Formula, Space group, System, Theory, Remark, Result
CuMnRhSe4, Imma, -, r²SCAN + spin-orbit coupling, -, orbital moment μL of Cu for spins parallel to the a axis 0.000 μ_B; orbital moment μL of Rh for spins parallel to the a axis 0.011 μ_B; copper orbital moment m_orb for S ∥ c 0.004 μ_B; rhodium orbital moment m_orb for S ∥ c 0.006 μ_B
Hf5Mn4Zn, P4/mmm, -, r²SCAN, "metallic, and in good metals electrons carry most of the heat", B/G 2.09; longitudinal wave speed cL 4.07 km/s; transverse sound velocity 2.20 km/s; average sound velocity 2.46 km/s; θD 284 K; minimum lattice thermal conductivity κ_min 0.71 W/(m K)
Zn2GaAl8, C2/m, -, r²SCAN, -, "unscreened plasma frequency 10.33 eV; root-mean-square Fermi velocity 13.9 ×10⁵ m/s; ρλ 6.75 ×10⁻¹⁶ Ω m²; ħω_p,min 9.98 eV; plasma frequency along the direction where it is highest 10.74 eV; electrical resistivity times electron mean free path (ρ·λ) for transport along the best axis 6.32 ×10⁻¹⁶ Ω m²"
RbPbRhF6, F-43m, -, LDA, -, calculated smallest direct gap 1.817 eV
Y8Cu, P-62m, -, r²SCAN, -, log-log slope of magnetic moment versus volume 1.28; inverse volume compressibility 43.7 GPa
A15 Mo3Si, -, -, r²SCAN, -, first moment of the normalized molybdenum partial phonon density of states 205 1/cm; first moment of the normalized silicon partial phonon density of states 307 1/cm
MnPdRhO6, P-31c, -, HSE06, -, calculated bandgap 0.92 eV
Mg4Te3S, Pmn21, interstitial S, r²SCAN+rVV10 with HSE06 band edges, -, charge-state transition level (+/0) referenced to the VBM 0.66 eV; charge-state transition level (+/0) under the CBM 2.68 eV; charge-state transition level (0/-) referenced to the VBM 2.04 eV; charge-state transition level (0/-) under the CBM 1.29 eV; charge-state transition level (-/2-) referenced to the VBM 2.11 eV; charge-state transition level (-/2-) under the CBM 1.22 eV
CaAlO(BO3), Ccc2, "(130) surface, top layer O, then O (out of 3 O), CaAl, AlO, O2B, 2 O (out of 3 O), O and CaB, from the bulk band edges", r²SCAN, -, VBM depth below vacuum 8.00 eV
BaInAsO, Pmc21, -, HSE06 + spin-orbit coupling, -, 600 K thermoelectric power (TEP) without doping -329 μV/K; 900 K thermoelectric power (TEP) without doping -227 μV/K
NaMg4V3O12, I-42d, -, r²SCAN, -, maximum longitudinal piezoelectric coefficient e33* 0.12 C/m²; maximum longitudinal piezoelectric strain coefficient 1.0 pC/N; maximum shear piezoelectric charge constant 1.8 pC/N; magnitude of the piezoelectric charge constant under hydrostatic pressure 0.0 pC/N; piezoelectric voltage constant g33 maximized over crystal orientation 12.7 mV m/N; largest squared electromechanical coupling coefficient for thickness vibration 0.1 %
amorphous zinc germanium hafnium tin oxide (Zn0.49Ge0.22Hf0.17Sn0.12O1.51), -, -, r²SCAN+rVV10, a learned potential made the glass; this method failed its lab check; its conductivities tend to be low, Allen–Feldman κ at 100 K 0.418 W/(m K); Allen–Feldman κ at 150 K 0.553 W/(m K); Allen–Feldman κ at 200 K 0.646 W/(m K); Allen–Feldman κ at 250 K 0.710 W/(m K); Allen–Feldman κ at 400 K 0.812 W/(m K); Allen–Feldman κ at 500 K 0.842 W/(m K)
CsPbAsO4, P21/m, "F_O center, at (0.91, 0.25, 0.69) on a 2e lattice site", r²SCAN with HSE06 band edges, -, "spectral width of the emission at T = 300 K (e⁻ capture, initial q = 0) 0.78 eV"
ZrPN3, C2/c, "(22-1) surface, ending in 2 N over N, from the bulk band edges", HSE06, -, surface EA 3.80 eV
Ta4NiGe, I422, -, r²SCAN, "metallic, and in good metals electrons carry most of the heat", B/G 1.83; longitudinal wave speed cL 5.16 km/s; transverse sound velocity 2.90 km/s; average sound velocity 3.23 km/s; θD 380 K; minimum lattice thermal conductivity κ_min 0.96 W/(m K)
PbS, Pm-3m, -, HSE06 + spin-orbit coupling, -, 300 K thermoelectric power (TEP) without doping 40 μV/K; 600 K thermoelectric power (TEP) without doping 71 μV/K; 900 K thermoelectric power (TEP) without doping 84 μV/K
TiV5C6, C2/m, -, r²SCAN, -, compression modulus 311 GPa
LaYMg, Cmcm, -, r²SCAN, -, PDOS(EF) of lanthanum 5d orbitals per eV per atom of La 1.00; PDOS(EF) of lanthanum 4f orbitals per eV per atom of La 0.12; PDOS(EF) of yttrium 4d orbitals per eV per atom of Y 1.12
amorphous titanium bismuth niobium oxide (Ti0.42Bi0.33Nb0.25O1.96), -, -, r²SCAN+rVV10, a learned potential made the glass, mean Born effective charge of bismuth 4.64 e; mean Born effective charge of niobium 6.24 e; mean Born effective charge of oxygen -2.69 e; mean Born effective charge of titanium 5.13 e
Hf2Ti3Ir, R-3m, -, SevenNet-0 (machine-learned potential), -, lowest zone-centre optic mode frequency (negative when imaginary) 22.51 1/cm
SrZnSi2O6, R-3, -, PBEsol, -, "lowest zone-centre optic mode frequency (negative when imaginary) 97.23 1/cm; average high-frequency dielectric constant 3.107; n_avg (long-wavelength limit, mean over directions) 1.763; birefringence Δn (ne − no) -0.059"
monazite-type CaSO4, P21/c, electron transport, r²SCAN + spin-orbit coupling, -, Seebeck coefficient at 300 K and a carrier concentration of 1e+18 cm⁻³ -409 μV/K; Seebeck coefficient at 300 K and a carrier concentration of 1e+19 cm⁻³ -218 μV/K; Seebeck coefficient at 300 K and a carrier concentration of 1e+20 cm⁻³ -73 μV/K; Seebeck coefficient at 300 K and a carrier concentration of 1e+21 cm⁻³ -29 μV/K
SrInBi4, Cmcm, -, r²SCAN+rVV10, -, unscreened free-carrier plasma energy ħω_p 4.43 eV; lowest of the three principal unscreened plasma energies 3.84 eV; lowest bulk plasmon energy 12.22 eV; localised surface plasmon Q factor (−ε1/ε2) for 633 nm light 0.84; solar absorptance of an opaque sample 26 %; visible light transmission (VLT) through a 10 nm film 23 %
CoAgAs, P21/c, -, r²SCAN+rVV10, -, cell volume per atom 14.6 Å^3/atom
Cs6AtBr5, C2/m, -, HSE06, -, calculated Eg (direct) 4.78 eV; bandgap calculated with spin–orbit coupling (SOC) 4.07 eV; calculated lowest direct energy gap with spin–orbit effects 4.07 eV
hexagonal Laves phase ReBe2, -, -, r²SCAN, -, "unscreened plasma frequency 5.79 eV; root-mean-square Fermi velocity 6.24 ×10⁵ m/s; ρλ 9.57 ×10⁻¹⁶ Ω m²; ħω_p,min 5.33 eV; plasma frequency along the direction where it is highest 6.62 eV; electrical resistivity times electron mean free path (ρ·λ) for transport along the best axis 7.44 ×10⁻¹⁶ Ω m²"
CsV(SO4)2, P-3, -, r²SCAN+U, -, V quadrupolar coupling magnitude 9.49 MHz; highest nuclear quadrupole resonance frequency of vanadium 2.03 MHz; electric field gradient Vzz at S -2.84 ×10²¹ V/m²; EFG asymmetry (S) 0.00; S quadrupolar coupling magnitude 4.77 MHz; highest nuclear quadrupole resonance frequency of sulfur 2.39 MHz
monoclinic CaGe2O5, -, -, r²SCAN, -, minimum first-shell distance around Ge 1.751 Å; maximum distance from Ge to its first-shell neighbors 1.943 Å
Nb3AuSn, P21/m, -, r²SCAN, -, product of resistivity and electron mean free path along the least favourable axis 33.8 ×10⁻¹⁶ Ω m²
TbZrSb, I4/mmm, -, r²SCAN+rVV10, -, average Tb Bader charge 1.34 e; average Zr Bader charge 0.58 e; average Sb Bader charge -1.92 e
CuAu-I ordered In0.5Ga0.5As (112), P-4m2, -, r²SCAN+rVV10, -, VBM depth below vacuum 5.13 eV
NaFeO3, R-3, -, r²SCAN+U, -, NN Fe–O separation 1.85 Å; NN Na–O separation 2.25 Å